Simulation summary

1. Rb$_{2}$SeBr$_{6}$ [Fm$\bar{3}$m, No. 225]: r2SCAN+rVV10 energy above hull 0.0 meV/atom, cohesive energy 2.53 eV/atom, density 4.23 g/cm³
2. Ca$_{3}$Cu$_{2}$Ga$_{4}$ [C2/m, No. 12]: DFT (r2SCAN) resistivity times mean free path along worst axis 33.1 ×10⁻¹⁶ Ω m²
3. BaIn2Ge2 [P-3m1]: DFT (r2SCAN) bulk modulus 46 GPa
4. Sm$_{3}$SbO$_{7}$ [Cmcm, No. 63]: DFT (r2SCAN) electron Frohlich coupling 2.88, electron polaron binding 142 meV, electron polaron mass 1.0 m_e, hole Frohlich coupling 5.02, hole polaron binding 266 meV, mean longitudinal polar phonon 47 meV
5. SrSc$_{2}$SiO$_{6}$ [Pnma, No. 62]: the learned potential PET-MAD, at its own relaxed structure and not DFT's volume in a learned potential, at its own relaxed structure 13.42 Å³ per atom, formation energy in a learned potential, at its own relaxed structures -3.502 eV per atom, energy above rivals in a learned potential, at its own relaxed structures 78 meV per atom
6. CaAu11Ge [C2/m]: DFT (r2SCAN) resistivity times mean free path along worst axis 18.5 ×10⁻¹⁶ Ω m²
7. Cu$_{2}$HgSiSTe$_{2}$Se [Cm, No. 8]: DFT (r2SCAN) mean distance from Se to its 4 nearest neighbours 2.507 Å, mean distance from Te to its 4 nearest neighbours 2.607 Å
8. AlNbO$_{4}$ [Cmmm, No. 65], lattice parameters set to TiNbO$_{4}$ values: r2SCAN+SOC calculated band gap 1.80 eV
9. amorphous Nb2O5, Sc on Nb's site, mean over sites: DFT (r2SCAN) (remark: the same calculation in HSE06 failed its lab check; a learned potential made the glass) transition level above valence band (0/-1) 1.47 eV, transition level above valence band (-1/-2) 0.48 eV, transition level above valence band (0/-2) 0.98 eV
10. Ti$_{5}$BBi$_{3}$ [P6$_{3}$/mcm, No. 193]: DFT (r2SCAN) quadrupole coupling size (Bi) 376 MHz, highest NQR line (Bi) 61.3 MHz
11. baddeleyite (ZrO$_{2}$), interstitial Cl (Cl$_{\mathrm{i}}$), growth conditions most conducive to defect formation: r2SCAN with HSE06 band edges (remark: further charges may be stable) formation energy with Fermi level in mid gap 4.71 eV
12. Sn(100) on ZrO2(210) (polar orthorhombic hafnia structure): r2SCAN+rVV10 with HSE06 band edges electron barrier 1.87 eV
13. V$_{4}$CrMn [P4/mmm, No. 123]: DFT (r2SCAN) volume 12.4 Å³/atom
14. Li$_{6}$Ho(BO$_{3}$)$_{3}$ [P2$_{1}$/c, No. 14], interstitial H (H$_{\mathrm{i}}$), growth conditions most conducive to defect formation: r2SCAN with HSE06 band edges formation energy with Fermi level in mid gap 1.54 eV
15. Pd$_{15}$PtCd$_{4}$ [P4/mmm, No. 123]: DFT (r2SCAN) (remark: the magnetic order is undecided) net moment 0.08 μB/atom
16. NiSeCl [Pmmn, No. 59]: r2SCAN+rVV10 states at the Fermi level per eV per atom of its element (Ni 3d) 0.35, states at the Fermi level per eV per atom of its element (Se 4p) 0.45, states at the Fermi level per eV per atom of its element (Cl 3p) 0.13
17. BaNbO3 [P63/mmc]: r2SCAN + spin-orbit coupling (remark: The undoped crystal's own electrons and holes change the coefficient by 10 μV/K or more up to 10¹⁹ per cm³ at 300 K, up to 10²⁰ at 600 K and up to 10²⁰ at 900 K, and the second set's often at heavier doping and lower temperature too. Those values hang on the gap, and on giving electrons and holes the same relaxation time. r2SCAN usually makes a gap too narrow. HSE06 gives these bands a gap of 0.84 eV) undoped Seebeck coefficient (a, 300 K) -210 μV/K, undoped Seebeck coefficient (a, 600 K) -202 μV/K, undoped Seebeck coefficient (a, 900 K) -207 μV/K, undoped Seebeck coefficient (c, 300 K) 282 μV/K, undoped Seebeck coefficient (c, 600 K) 234 μV/K, undoped Seebeck coefficient (c, 900 K) 217 μV/K
18. ScTaAl$_{2}$ [Pmmm, No. 47]: DFT (r2SCAN) electrons per atom (filled shells, Sc 3d) 2.0, band centre from the Fermi level (filled shells, Sc 3d) -1.68 eV, electrons per atom (filled shells, Ta 5d) 4.2, band centre from the Fermi level (filled shells, Ta 5d) -2.04 eV, electrons per atom (filled shells, Al 3p) 2.3, band centre from the Fermi level (filled shells, Al 3p) -3.06 eV
19. TaS$_{2}$ [Ama2, No. 40]: r2SCAN+rVV10 density 6.67 g/cm³, energy above competing phases 10 meV/atom, cohesive energy 6.03 eV/atom; vs measured: TaS2 (phase not stated): density 6.86 g/cm³, cohesive energy 5.87 eV per atom
20. interface between Pb and Si(110): DFT (r2SCAN) interface energy 0.84 J/m²
21. Li$_{2}$U$_{3}$O$_{7}$(PO$_{4}$)$_{2}$ [I4$_{1}$/amd, No. 141]: DFT (r2SCAN) energy above hull 0.0 meV/atom, cohesive energy 6.07 eV/atom, density 5.31 g/cm³, formation energy with spin-orbit coupling -2.952 eV/atom
22. Sr$_{2}$TaVO$_{6}$ [P2$_{1}$/c, No. 14]: r2SCAN+U quadrupole coupling size (Ta) 911 MHz, highest NQR line (Ta) 187 MHz, field gradient Vzz (V) -9.09 ×10²¹ V/m², field gradient's asymmetry (V) 0.15, quadrupole coupling size (V) 11.4 MHz, highest NQR line (V) 2.44 MHz
23. K$_{2}$PbTe$_{3}$O$_{12}$ [R$\bar{3}$m, No. 166]: DFT (r2SCAN) distance to the next valence band 0.00 eV
24. Ni$_{9}$Sn$_{2}$Sb [P4/mmm, No. 123]: DFT (r2SCAN) width of hyperbolic range 0.00 eV, mean interband ε2 from 800 to 2500 nm 56